Computed values

YAg4In [Cmmm] was studied in PET-OMat-S (machine-learned potential), where its volume of the conventional unit cell (12 atoms) equals 257.7 Å³ and its volume per atom equals 21.47 Å³.
D022 NbAl₃ was studied in DFT (r2SCAN), where its unit-cell volume equals 126.1 Å³ and its number of atoms in the cell equals 8.
Bi2 Ge1 Se4 [No. 166] was studied in r2SCAN+rVV10, where its unit cell volume (hexagonal axes, Z = 3) equals 567.2 Å³.
Within DFT (PBEsol), Au4 Ir1 Rh1 Zn10 [No. 65] is found to have a volume of the conventional unit cell of 461.2 Å³, a number of atoms in the cell of 32 and a volume per atom of 14.41 Å³.
Within r2SCAN+rVV10, La1 Se2 Tl1 [No. 194] is found to have a volume of the unit cell of 507.5 Å³, a number of formula units Z of 4 and a volume per atom of 31.72 Å³.
Nb1 Ti1 V4 [No. 216] was studied in DFT (PBEsol), where its unit cell volume (24 atoms) equals 348.1 Å³.
Within DFT (r2SCAN), Br1 N1 Th1 [No. 129] is found to have a volume of the conventional unit cell (6 atoms) of 135.0 Å³.
Na3Ag3Sb2 [R-3m] was studied in r2SCAN+rVV10, where its cell volume V (hexagonal axes, 24 atoms) equals 607.2 Å³.
Within DFT (PBE), Al1 Cu1 Mn1 Zn1 [No. 99] is found to have a volume of the conventional unit cell (Z = 1) of 52.81 Å³.
C2 N3 Ta2 V3 [No. 187] was studied in hybrid DFT (HSE06), where its volume of the unit cell (10 atoms) equals 95.86 Å³.
Within r2SCANh, Bi8InIr7O32 [P1] is found to have a volume of the unit cell of 612.0 Å³ and a number of atoms in the cell of 48.
Within DFT (r2SCAN), P1 Zn1 [No. 2] is found to have a conventional cell volume (4 atoms) of 72.96 Å³.